Simulation summary

Crystal, Space group, Case, Method, Remark, Result
TaV2SiC4, P3m1, -2% biaxial strain in the (10-10) plane, PET-OMat-S (machine-learned potential), -, lowest zone-center optical phonon frequency (negative if imaginary) 59.42 cm⁻¹
CoSi, Pnma, +0.5% uniaxial strain along [010], GFN1-xTB (tight binding), doubtful: it relaxed to a cell whose proportions differ from the given one's by over 8%, lowest zone-center optical phonon frequency (negative if imaginary) 117.9 cm⁻¹
BaPtCdSn2, Imm2, -, MACE-MPA-0 (machine-learned potential), -, lowest zone-center optical phonon frequency (negative if imaginary) 41.31 cm⁻¹
Ge3SeTe2, P3m1, (0001) plane strained biaxially by +1.2%, r2SCAN meta-GGA, -, lowest zone-center optical phonon frequency (negative if imaginary) 47.36 cm⁻¹
ZrTiSi, P-62m, -, PET-MAD-S 1.6 (machine-learned potential), -, lowest zone-center optical phonon frequency (negative if imaginary) 141.6 cm⁻¹
TaSe2, R-3m, (0001) plane strained biaxially by +3%, rVV10, -, lowest zone-center optical phonon frequency (negative if imaginary) 127.9 cm⁻¹
open-framework Si (Si24), Cmcm, -1.6% uniaxial strain along [010], DFT-LDA, -, lowest zone-center optical phonon frequency (negative if imaginary) 52.96 cm⁻¹
TiAlSe, P4/nmm, -, DFT (PBEsol), -, lowest zone-center optical phonon frequency (negative if imaginary) 109.4 cm⁻¹
ordered Ba0.5Sr0.5Te, R-3m, "ε_[11-20] = -1.5%, uniaxial", PBEsol+D3, -, lowest zone-center optical phonon frequency (negative if imaginary) 85.67 cm⁻¹
MgCd3SeTe3, P3m1, -, DFT-LDA, -, lowest zone-center optical phonon frequency (negative if imaginary) 20.93 cm⁻¹
K2TaSBr5, I4mm, -, DFT (PBEsol), -, lowest zone-center optical phonon frequency (negative if imaginary) -30.54 cm⁻¹; mean electronic dielectric constant ε_∞ 4.130; polarization-averaged long-wavelength refractive index 2.032
CoNi7, Fm-3m, -, SevenNet-0 (machine-learned potential), -, lowest zone-center optical phonon frequency (negative if imaginary) 140.2 cm⁻¹
SnSi6C, Pm, -, r2SCAN meta-GGA, doubtful, lowest zone-center optical phonon frequency (negative if imaginary) 35.26 cm⁻¹
Rb2Na2ThO4, C2/m, -, r2SCAN meta-GGA, -, lowest zone-center optical phonon frequency (negative if imaginary) 65.82 cm⁻¹; mean electronic dielectric constant ε_∞ 3.009; polarization-averaged long-wavelength refractive index 1.735
In4N2PAs, Pm, -, DFT (PBEsol), -, lowest zone-center optical phonon frequency (negative if imaginary) 37.08 cm⁻¹
In2ZnGeN4, I-4, -, HSE06 hybrid DFT, -, lowest zone-center optical phonon frequency (negative if imaginary) 140.8 cm⁻¹
RuPt, P4/nmm, -, HSE12, -, lowest zone-center optical phonon frequency (negative if imaginary) 96.43 cm⁻¹
WMoRh2, P4/mmm, -, DFT-LDA, -, lowest zone-center optical phonon frequency (negative if imaginary) 127.8 cm⁻¹
K2NbRuO6, Fm-3m, -, DFT (PBEsol), -, lowest zone-center optical phonon frequency (negative if imaginary) 181.3 cm⁻¹; dimensionless electron–phonon coupling λ_el-ph 0.151; electronic MFP λ_e (T = 300 K) 10.69 nm
PbB2GeO6, R-3, on the lattice of CaB2GeO6, HSE06 hybrid DFT, -, lowest zone-center optical phonon frequency (negative if imaginary) 111.4 cm⁻¹
full-Heusler Co2FeAl, -, "ε_[001] = -1.2%, uniaxial", SevenNet-l3i5 (machine-learned potential), -, lowest zone-center optical phonon frequency (negative if imaginary) 188.0 cm⁻¹
LiGaSeS, I2_12_12_1, (001) plane strained biaxially by +1.5%, HSEsol, -, lowest zone-center optical phonon frequency (negative if imaginary) 89.82 cm⁻¹
BaSrS2O8, R-3, -, DFT (PBEsol), -, lowest zone-center optical phonon frequency (negative if imaginary) 66.39 cm⁻¹; mean electronic dielectric constant ε_∞ 2.760; polarization-averaged long-wavelength refractive index 1.661; birefringence Δn (n_e − n_o) -0.024
ScGe, Cmcm, (001) plane strained biaxially by +0.8%, PET-MAD-S 1.6 (machine-learned potential), -, lowest zone-center optical phonon frequency (negative if imaginary) 111.2 cm⁻¹